DFT results

crystal & symmetry & functional & result \\
\hline
Be4TeS3 & P-43m & PBEsol & highest phonon frequency at q = 0 for the cell used in the calculation 661.0 cm⁻¹; mixing enthalpy with respect to F-43m BeTe and F-43m BeS 84.34 meV atom⁻¹ \\
rhombohedral PdCuSiGe$_3$ & #160 & PET-OMat-S (machine-learned potential) & highest phonon frequency at q = 0 for the cell used in the calculation 247.7 cm⁻¹ \\
tetragonal sodium niobate & #127 & PBEsol & highest phonon frequency at q = 0 for the cell used in the calculation 863.2 cm⁻¹ \\
tetragonal intermetallic TiRu$_2$ & #140 & SevenNet-l3i5 (machine-learned potential) & highest phonon frequency at q = 0 for the cell used in the calculation 361.4 cm⁻¹ \\
hexagonal cesium magnesium bromide & P6$_3$/mmc, #194 & r2SCAN & highest phonon frequency at q = 0 for the cell used in the calculation 327.4 cm⁻¹ \\
hexagonal intermetallic HfBe$_7$ & #187 & PET-OMAD-S (machine-learned potential) & highest phonon frequency at q = 0 for the cell used in the calculation 619.3 cm⁻¹ \\
antifluorite Li2Se & Fm-3m & PBEsol & highest phonon frequency at q = 0 for the cell used in the calculation 351.8 cm⁻¹ \\